* Mg-doped GaSe (10^18 cm⁻³) grown at 900 °C with an anion share of 0.75: VASP (PBEsol) log10 hole carrier concentration (cm-3) 17.53, acceptor energy level 0.0670 eV, log10 of the compensating charge density in cm⁻³ 17.61
* SrCo2P2 [I4/mmm], wavelength: 633, thickness: 10: PBEsol color coordinate b* 10, CIE 1976 a,b chroma 10, flat-surface absorptance averaged over the solar spectrum 47 %, visible light transmittance of a film 10 nm thick 38 %, width of the hyperbolic energy window 0.00 eV, variation of reflectance R with polarisation at 633 nm 10 points
* Hf6NiSi2 [P-62m]: r2SCAN flat-surface absorptance averaged over the solar spectrum 44 %, plasmonic quality factor −ε1/ε2 at 633 nm 0.03, R(633 nm) 56 %
* Al3PAs2 [I-4m2]: PBEsol orientationally averaged effective hole mass (harmonic average) 0.268 m_e, arithmetic mean of the Voigt and Reuss shear moduli 41.46 GPa, Young's modulus (Voigt–Reuss–Hill average) 105.4 GPa, elastic stiffness constant C11 140.9 GPa, elastic stiffness constant C12 32.31 GPa
* cubic SrTiO3 [Pm-3m], relaxed from Pmmm: PBEsol orientationally averaged electronic relative permittivity εr,∞ 6.358, directionally averaged long-wavelength refractive index 2.522, optical anisotropy Δn (ne − no) 0.000; vs experimental value: electronic permittivity 6.2 (square of refractive index), refractive index 2.409 (cubic, at 589 nm, synthetic); SrTiO3 (phase not stated): size of the birefringence 0.001 (single crystal, 99% 18O-substituted, ferroelectric, approximate low-temperature maximum, zero field, rotating analyzer)
* SrTh2N2F4 [P4/nmm]: r2SCAN magnetic moment per atom 0.00 μB per atom
* TlScSe2 [I4/mcm]: PBEsol (remark: doubtful) static dielectric constant 29.0
* CsCaInSe3 [Cmcm]: PBE crystallographic density Dx 4.16 g/cm3, E_compound − E_competing phases 37 meV atom⁻¹, cohesive energy per atom 3.41 eV per atom
* Ca2Pt3Ge [R-3m]: r2SCAN crystallographic density Dx 11.08 g/cm3, E_compound − E_competing phases 5 meV atom⁻¹, cohesive energy per atom 5.18 eV per atom, DOS at the Fermi level 0.474 per eV per atom
* D022 TiAl3, at p = 3 GPa: r2SCAN near-Fermi-level density of states (DOS, window half-width ≈ 0.2 eV) 0.395 states/eV per atom, average vF 5.054 10⁵ m/s
* Mo2SeTe3 [Pmn21], sheet, 2 layers: rev-vdW-DF2 cleaving energy 0.38 J/m²
* Ba2HgBr6 [R-3]: HSE06 calculated direct gap Eg^dir 3.14 eV
* YFe2AsF4 [C2/m]: r2SCAN+U crystallographic density Dx 4.16 g/cm3, E_compound − E_competing phases 196 meV atom⁻¹
* NaSbO2 [Pca21]: PBE enthalpy of formation -1.49 eV per atom
* corderoite (Hg3S2Cl2): HSE06 calculated band-gap energy 3.15 eV; vs experimental value: band gap 2.56 eV (indirect)
* ordered AlP0.5As0.5 [P3m1], +1.2% (11-20) biaxial strain: PET-OMat-S+D3(BJ) (machine-learned potential) average volume per atom 21.8 Å³/atom